Task: estimate the r²SCAN result for YMgZnIn (space group F-43m, #216).
Answer: number of 5p electrons per indium atom in filled states 3.0 and occupied In 5p band center relative to the Fermi level -2.68 eV

Q: What does r²SCAN give for Cs2AlVTe4 (space group C2)?
A: The crystallographic density Dx is 4.202 g cm⁻³, the mean nearest-neighbour (NN) spacing is 2.977 Å, the a-axis lattice constant is 8.303 Å, the cell parameter along the b axis is 13.54 Å, the unit cell dimension c is 6.540 Å and the β (conventional cell) is 113.4 deg.